First-principles data

Formula; Symmetry; Case; Method; Remark; Result
Ag₂HgGeSe₂Te₂; Fmm2; -3% uniaxial strain along [100]; hybrid DFT (HSE06); -; theoretical bandgap energy 0.22 eV
Cu2ZnSiTe2S2; C2; Cu vacancy; r²SCAN with HSE06 band edges; -; "(0/−1) level relative to the valence band maximum 0.08 eV; (0/−1) level's depth below the conduction band minimum 1.70 eV"
RbLiWO₄; I4̄; -; GW (G0W0@r²SCAN); -; theoretical Eg^dir 7.150 eV
Pb₇Sn₃; C2/m; +2% biaxial strain in the (001) plane; DFT (PBEsol); -; lowest q = 0 optical phonon frequency ν_opt (minus sign if imaginary) 22.16 cm^-1
CaLaCoFeO6; Pc; -; r²SCAN+U; -; cell volume per atom 11.1 A^3/atom
AgAlO2; Pna21; Ag vacancy, in equilibrium with the phases into which the crystal would decompose; r²SCAN with HSE06 band edges; further charges may be stable; E_form (EF at midgap) 1.04 eV
KLu₂CuS₄; Cmcm; -; DFT (r2SCAN); -; "a-axis hole mass mh,a 0.40 mₑ; c-axis hole mass mh,c 1.4 mₑ; b-axis hole mass mh,b 4.3 mₑ"
ordered PbBr₀.₅Cl₁.₅; P3m1; -; r²SCAN+rVV10; -; me* 0.68 mₑ
spinel-type mercuric potassium cyanide; -; -; PBE0; -; theoretical bandgap energy 8.24 eV
RbSrVF₆; Imma; -; r²SCAN+U; -; "electron DOS mass mde 33 mₑ; Nc at 300 K 4.8e+21 per cm³; energy separation to the next conduction band of the same spin 1.22 eV; mdh* 30 mₑ; Nv at 300 K 4e+21 per cm³; splitting between the top valence band and the next same-spin band 0.01 eV"
ilmenite CoMnO₃; -; -; r²SCAN+U; -; "principal EFG component Vzz at the Co site 10.7 ×10²¹ V/m²; cobalt electric field gradient (EFG) asymmetry parameter 0.00; magnitude of CQ(Co) 109 MHz; highest pure quadrupole resonance frequency of cobalt 23.3 MHz; principal EFG component Vzz at the Mn site 0.91 ×10²¹ V/m²; manganese electric field gradient (EFG) asymmetry parameter 0.00"
RbNi₂F₆; Fd3̄m; -; r²SCAN, for the best-conducting or the mean polarisation; -; energy ħω_pl of the lowest plasma resonance (highest-conductivity or mean polarisation) 1.49 eV
Zr₆CP₂; C2/m; -; DFT (r2SCAN); -; "principal EFG component Vzz at the C site -0.86 ×10²¹ V/m²; carbon electric field gradient (EFG) asymmetry parameter 0.39; principal EFG component Vzz at the P site -2.05 ×10²¹ V/m²; phosphorus electric field gradient (EFG) asymmetry parameter 0.73"
TaPt₂Se₃; P2₁/m; -; r²SCAN+rVV10; -; "avg. Bader vol. (Pt) 19.3 Å3; avg. Bader vol. (Ta) 12.7 Å3; avg. Bader vol. (Se) 25.8 Å3"
glassy La₂O₃-Al₂O₃-GeO₂ (32.8 mol% La₂O₃ and 31.1 mol% Al₂O₃, balance GeO₂); -; -; r²SCAN with HSE06's shift; a learned potential made the glass; "theoretical Tauc band gap 5.565 eV; n(633 nm) 1.834"
La₂Ni₄InAl; P3̄m1; -; DFT (r2SCAN); -; "unscreened Drude plasma frequency ħω_p 4.28 eV; lowest principal unscreened plasma frequency 3.23 eV; lowest-energy plasmon 12.31 eV; Q_LSP (−ε′/ε″) at 633 nm 0.22; solar absorptance αs (opaque) 41 %; luminous transmittance T_lum for a 10 nm thin film 30 %"